r²SCAN+rVV10 with HSE06 band edges predicts that rhombohedral RbDyO₂(101̄4) with a cubic SrO(100) overlayer (remark: 4f levels left out) has a valence band lineup (SrO measured from RbDyO₂) of -0.0877 eV and a conduction band lineup (SrO measured from RbDyO₂) of -0.350 eV.

r²SCAN+rVV10 with dielectric-dependent hybrid r²SCAN band edges predicts that I-42d CuInSe2(110) on I-42d ZnSnAs2(110) (remark: not checked against measurements) has a valence band lineup (CuInSe₂ measured from ZnSnAs₂) of -0.31 eV and a conduction band lineup (CuInSe₂ measured from ZnSnAs₂) of -0.16 eV.

r²SCAN+rVV10 with HSE06 band edges gives I4/mmm Ba3In2O6(001) on Fm-3m Rb2Te(110) a valence band lineup (Ba₃In₂O₆ measured from Rb₂Te) of -1.19 eV and a conduction band lineup (Ba₃In₂O₆ measured from Rb₂Te) of -1.60 eV.

r²SCAN+rVV10 with HSE06 band edges gives cubic BAs(110) with a cubic BaSnO₃(110) overlayer a valence band lineup (BaSnO₃ measured from BAs) of -2.68 eV and a conduction band lineup (BaSnO₃ measured from BAs) of -1.85 eV.

r²SCAN+rVV10 with HSE06 band edges gives orthorhombic PbZrO₃(001) with a half-Heusler ZrCoBi(100) overlayer a valence band lineup (ZrCoBi measured from PbZrO₃) of 1.97 eV and a conduction band lineup (ZrCoBi measured from PbZrO₃) of -0.267 eV.

r²SCAN+rVV10 with HSE06 band edges predicts that cubic CuBr(110) with a tetragonal Bi₂O₂Se(103) overlayer has a valence band lineup (Bi₂O₂Se measured from CuBr) of -0.56 eV.

r²SCAN+rVV10 with HSE06 band edges gives tetragonal BaSrTi₂O₆(100) [perovskite (110)] with a cubic AlP(110) overlayer a valence band lineup (AlP measured from BaSrTi₂O₆) of 2.81 eV and a conduction band lineup (AlP measured from BaSrTi₂O₆) of 1.77 eV.

r²SCAN+rVV10 with HSE06 band edges gives Fm-3m NaCl(100) on R-3m NaLuS2(0001), fit 2 a valence band lineup (NaCl measured from NaLuS₂) of -2.41 eV and a conduction band lineup (NaCl measured from NaLuS₂) of 1.02 eV.

r²SCAN+rVV10 with HSE06 band edges predicts that I41/amd TbPO4(100) on Fd-3m ZnAl2S4(111) (remark: 4f levels left out) has a valence band lineup (TbPO₄ measured from ZnAl₂S₄) of -2.71 eV and a conduction band lineup (TbPO₄ measured from ZnAl₂S₄) of 1.79 eV.

r²SCAN+rVV10 with HSE06 band edges predicts that orthorhombic Ag₃PSe₄(010) with a cubic Si(111) overlayer has a valence band lineup (Si measured from Ag₃PSe₄) of 0.16 eV and a conduction band lineup (Si measured from Ag₃PSe₄) of -0.05 eV.

r²SCAN+rVV10 with HSE06 band edges predicts that tetragonal HfO₂(001) with a cubic InP(110) overlayer, lattice match 2 has a valence band lineup (InP measured from HfO₂) of 3.00 eV and a conduction band lineup (InP measured from HfO₂) of -1.92 eV.

r²SCAN+rVV10 with HSE06 band edges predicts that Fm-3m BaSe(100) on I4/mmm Sr4P2O(001) has a valence band lineup (BaSe measured from Sr₄P₂O) of -0.785 eV and a conduction band lineup (BaSe measured from Sr₄P₂O) of -0.0233 eV.